formula	symmetry	functional	result
zinc oxide	-	r2SCANh	unit cell volume (Z = 2) 46.96 Å³
LiGeNO	R3m	DFT-PBEsol	unit cell volume (hexagonal axes) 128.7 Å³; number of atoms in the cell 12
Ti3AgS6	R-3	r2SCAN+D3(BJ)-ATM	unit cell volume (hexagonal axes) 574.3 Å³; number of atoms in the cell 30
Ga2O3	R-3	DFT-PBE	unit cell volume (hexagonal axes) 320.5 Å³; number of atoms in the cell 30; volume per atom 10.68 Å³
LaNi3Si	P4mm	DFT-PBEsol	unit cell volume (5 atoms) 76.58 Å³
ScCo2CSi	Fmm2	BEEF-vdW	unit cell volume (Z = 4) 225.4 Å³; volume per atom 11.27 Å³
Hg4SSe2Te	C2	Stillinger-Weber (force field)	unit cell volume 916.2 Å³; number of formula units Z 4
ZrAuAl	P6_3mc	DFT-r2SCAN	unit cell volume 112.6 Å³; number of atoms in the cell 6; volume per atom 18.77 Å³
Sc2ZrAl6	P6/mmm	DFT-r2SCAN	unit cell volume 163.0 Å³; number of formula units Z 1
orthorhombic ZnSnN2	Pna21	r2SCAN+rVV10	unit cell volume 213.6 Å³; number of formula units Z 4
Bi4Te	Cm	r2SCAN+rVV10	unit cell volume 1051 Å³; number of atoms in the cell 30; volume per atom 35.04 Å³
aluminum tantalate	P-4m2	PET-OMat-S (machine-learned potential)	unit cell volume 60.82 Å³; number of formula units Z 1